DFT results

We ran DFT-r2SCAN on Cs$_4$BeSb$_2$ (R-3m) and found that its unit-cell volume (hexagonal axes, 21 atoms) is 1072 Å³ and its volume per atom is 51.03 Å³.

When In$_5$GaAs$_3$PSb$_2$ (P1) is calculated with DFT (LDA), the volume of the unit cell (12 atoms) is 337.0 Å³.

We ran DFT-HSE06 on BiInS$_2$ (P2$_1$/c) and found that its volume of the unit cell is 439.2 Å³ and its number of atoms in the cell is 16.

When BaPtAs$_2$ (P2/m) is calculated with MS2, the unit cell volume is 100.2 Å³ and the number of atoms in the cell is 4.

We ran r2SCAN+rVV10 on Cu$_2$ZnSiTe$_4$ (I-4) and found that its unit cell volume is 418.7 Å³ and its number of atoms in the cell is 16.

We ran DFT-PBEsol on LiCaCoH6 (F-43m) and found that its cell volume V (Z = 4) is 298.3 Å³ and its volume per atom is 8.286 Å³.

We ran DFT-r2SCAN on Cd2TiSnO6 (R3) and found that its volume of the unit cell (hexagonal axes) is 375.4 Å³ and its number of formula units Z is 3.

When MgScAl$_6$ (P4/mmm) is calculated with revTPSS, the unit cell volume (Z = 1) is 137.5 Å³.